Q: What does HSEsol give for barium rhodium silicide (BaRh<sub>2</sub>Si<sub>9</sub>) (C2/c, #15)?
A: The cell volume (Z = 4) is 808.3 Å³.

Task: estimate the WC result for δ-VPO<sub>5</sub>.
Answer: volume of the conventional unit cell 696.0 Å³ and number of formula units Z 8

Task: estimate the r²SCAN result for intermetallic Hf<sub>7</sub>Rh<sub>3</sub> (P6<sub>3</sub>mc, #186).
Answer: unit cell volume (Z = 2) 403.2 Å³ and volume per atom 20.16 Å³

Task: estimate the SevenNet-l3i5 (machine-learned potential) result for intermetallic TiCu<sub>3</sub>Al<sub>4</sub> (P4/mmm, #123) (remark: doubtful: it relaxed to a cell whose proportions differ from the given one's by over 8%).
Answer: volume of the conventional unit cell 114.0 Å³, number of formula units Z 1 and volume per atom 14.25 Å³

Q: What does AM05 give for HgZn2S3 (P3m1)?
A: The unit cell volume is 130.9 Å³ and the number of atoms in the cell is 6.

Q: What does PET-OMat-S (machine-learned potential) give for Sn<sub>3</sub>Pb<sub>3</sub>S<sub>2</sub>Te<sub>4</sub> (P4mm, #99)?
A: The conventional cell volume is 383.2 Å³, the number of atoms in the cell is 12 and the volume per atom is 31.93 Å³.

Task: estimate the r²SCAN result for lead zinc telluride (Pb<sub>2</sub>ZnTe<sub>3</sub>) (P-3m1, #164).
Answer: unit cell volume (6 atoms) 185.1 Å³

Q: What does r²SCAN give for sodium lithium fluoride (NaLi<sub>4</sub>F<sub>6</sub>) (Cmcm, #63)?
A: The volume of the conventional unit cell is 402.6 Å³, the number of formula units Z is 4 and the volume per atom is 9.150 Å³.

Q: What does r2SCAN+rVV10 give for ZnAu2SnTeS3 (Cm)?
A: The volume of the unit cell (Z = 2) is 388.3 Å³.

Task: estimate the HSE12s result for RuWO4 (I41md).
Answer: unit-cell volume 257.8 Å³ and number of formula units Z 4

Task: estimate the MACE-MPA-0 (machine-learned potential) result for titanium manganese sulfide (TiMnS<sub>8</sub>) (P422, #89).
Answer: cell volume 186.3 Å³ and number of atoms in the cell 10

Task: estimate the GGA-PBEsol result for Al<sub>4</sub>InAsSb<sub>4</sub> (R3m, #160).
Answer: conventional cell volume (hexagonal axes) 866.6 Å³ and number of formula units Z 3